First-principles data

## beta-Ga2O3, C atom occupying an O lattice site next to interstitial Li
HSE06 results
remark: C_O–Li_i(+5) may not be converged; the host may rearrange around C_O–Li_i(+5)
net spin moment (charge +5): 0 μB

## 4H-SiC [P63mc], B on C's site next to P on Si's site
HSE06 results
net spin moment (charge +1): 1 μB
net spin moment (charge 0): 0 μB

## ordered Hf0.5Zr0.5O2 [Pc], interstitial H next to interstitial H, long-range-ordered alloy
HSE06 results
net spin moment (charge +2): 0 μB
net spin moment (charge 0): 0 μB
net spin moment (charge -2): 0 μB

## InGaZnO4 [P2/m], Sn on Ga's site next to a vacancy of In, an ordered alloy
HSE06 results
remark: the host may rearrange around Sn_Ga–v_In(+1); Sn_Ga–v_In can rearrange into a lower defect
net spin moment (charge +1): 1 μB

## monoclinic HfO2, S atom occupying an O lattice site next to a Sr atom occupying a Hf lattice site
HSE06 results
net spin moment (charge +2): 0 μB
net spin moment (charge 0): 0 μB
net spin moment (charge -2): 0 μB

## wurtzite AlN, Hf atom occupying an Al lattice site next to a S atom occupying a N lattice site
HSE06 results
net spin moment (charge +2): 0 μB
net spin moment (charge +1): 1 μB
net spin moment (charge 0): 2 μB

## zinc-blende InP, O atom occupying a P lattice site next to a S atom occupying a P lattice site
HSE06 results
remark: the host may rearrange around O_P–S_P(0)
net spin moment (charge 0): 0 μB

## wurtzite GaN, Al atom occupying a Ga lattice site next to an In atom occupying a Ga lattice site
HSE06 results
net spin moment (charge 0): 0 μB

## monoclinic ZrO2, interstitial F next to interstitial F
HSE06 results
net spin moment (charge -2): 0 μB

## cubic BAs [F-43m], Be atom occupying a B lattice site next to interstitial H
HSE06 results
net spin moment (charge 0): 0 μB
net spin moment (charge -2): 0 μB

## bixbyite In2O3 [Ia-3], W on In's site next to Zr on In's site
HSE06 results
net spin moment (charge +4): 0 μB
net spin moment (charge +3): 1 μB

## wurtzite ZnO [P63mc], Ga atom occupying a Zn lattice site next to a N atom occupying an O lattice site
HSE06 results
net spin moment (charge +1): 1 μB
net spin moment (charge 0): 0 μB

## h-BN [P63/mmc], Be atom occupying a B lattice site next to a Be atom occupying a B lattice site
HSE06 results
net spin moment (charge +1): 3 μB
net spin moment (charge 0): 2 μB
net spin moment (charge -1): 1 μB
net spin moment (charge -2): 0 μB

## α-quartz SiO2 [P3221], As atom occupying a Si lattice site next to an As atom occupying a Si lattice site
HSE06 results
net spin moment (charge +2): 0 μB

## zinc-blende Si0.5Ge0.5, As atom occupying a Si lattice site next to interstitial F, long-range-ordered alloy
HSE06 results
net spin moment (charge 0): 0 μB

## zinc-blende ZnSe [F-43m], missing Zn atom next to interstitial H
HSE06 results
remark: the host may rearrange around v_Zn–H_i(+1)
net spin moment (charge +1): 0 μB

## beta-Si3N4, Al atom occupying a Si lattice site next to interstitial O
HSE06 results
net spin moment (charge +1): 2 μB
net spin moment (charge 0): 1 μB
net spin moment (charge -1): 0 μB

## rhombohedral LaAlO3, F atom occupying an O lattice site next to a missing Al atom
HSE06 results
remark: the host may rearrange around F_O–v_Al(+2); a level of F_O–v_Al may be missing
net spin moment (charge +2): 2 μB

## hexagonal La2O3 [P-3m1], interstitial H next to interstitial O
HSE06 results
net spin moment (charge +1): 0 μB
net spin moment (charge -1): 0 μB

## zinc-blende GaAs [F-43m], Cu on Ga's site next to Si on Ga's site
HSE06 results
net spin moment (charge 0): 1 μB
net spin moment (charge -1): 0 μB

## theta-Al2O3, Hf atom occupying an Al lattice site next to a N atom occupying an O lattice site
HSE06 results
net spin moment (charge +2): 0 μB
net spin moment (charge +1): 1 μB
net spin moment (charge 0): 0 μB
net spin moment (charge -1): 1 μB
net spin moment (charge -2): 0 μB

## cuprite (Cu2O), Mg atom occupying a Cu lattice site next to interstitial H
HSE06 results
remark: the host may rearrange around Mg_Cu–H_i(0)
net spin moment (charge 0): 0 μB

## rutile TiO2 [P42/mnm], Al atom occupying a Ti lattice site
HSE06 results
remark: sensitive to the host's soft mode
net spin moment (charge +1): 2 μB
net spin moment (charge 0): 1 μB
net spin moment (charge -1): 0 μB

## Si2N2O [Cmc21], B on Si's site next to B on Si's site
HSE06 results
remark: the host may rearrange around B_Si–B_Si(+1)
net spin moment (charge +1): 1 μB